Calculated properties

| crystal | space group | method | compression modulus [GPa] | expt. |
|---|---|---|---|---|
| CdZn3SeTe3 | R3m | PET-OMAD-S (machine-learned potential) | 49 | - |
| TiAuTl | #216 | r2SCAN meta-GGA | 111 | - |
| NZP-type RbTi2(PO4)3 | - | revPBE | 108 | bulk modulus = 104 GPa (R-3c, single crystal, high-pressure single-crystal XRD) |
| Rb2PtSeS | #44 | r2SCAN+rVV10 | 38 | - |
| LaYCo2 | #26 | r2SCAN meta-GGA | 46 | - |
| SrPtGe | P213 | r2SCAN meta-GGA | 78 | - |
| W2N (ditungsten nitride) | #162 | r2SCAN meta-GGA | 352 | - |
| Ti6Al7 | #166 | r2SCAN meta-GGA | 115 | - |
| Rh8Zn | #139 | r2SCAN meta-GGA | 245 | - |
| HfZn2Al | P4/mmm | r2SCAN meta-GGA | 115 | - |
| CaZn2AlSi | #119 | GGA-PBEsol | 73 | - |
| YAlGe | #63 | r2SCAN meta-GGA | 88 | - |